We ran DFT (PBEsol) on PbNi₃ [No. 221] and found that its lowest q = 0 optical phonon frequency ν_opt (minus sign if imaginary) is 112.7 cm⁻¹, its average linear CTE at 300 K is 13.81 10⁻⁶/K, its mode-averaged Grüneisen parameter at T = 300 K is 2.301, its molar heat capacity at constant pressure and 300 K is 99.20 J/(mol K) and its third-law entropy at 298.15 K is 140.36 J/(mol K). When rocksalt scandium arsenide (ScAs) (at 10 GPa) is calculated with DFT (PBEsol), the average linear CTE at 300 K is 7.031 10⁻⁶/K, the mode-averaged Grüneisen parameter at T = 300 K is 1.327, the molar heat capacity at constant pressure and 300 K is 45.84 J/(mol K) and the third-law entropy at 298.15 K is 53.52 J/(mol K).